First-principles data

Formula; Space group; Method; Result
rhombohedral ZrTiC2; R-3m, #166; r2SCAN+rVV10; "unit cell volume (hexagonal axes) 139.1 Å³; number of atoms in the cell 12"
orthorhombic Ag2CuPb; Pmn21, #31; r2SCAN; "unit cell volume (Z = 2) 149.5 Å³; volume per atom 18.69 Å³"
CaInAsO; P63mc; PBEsol; "volume of the conventional unit cell 167.1 Å³; number of formula units Z 2; volume per atom 20.88 Å³"
rhombohedral CsK2BiF6; R3, #146; r2SCAN+rVV10; "unit cell volume (hexagonal axes) 627.8 Å³; number of formula units Z 3"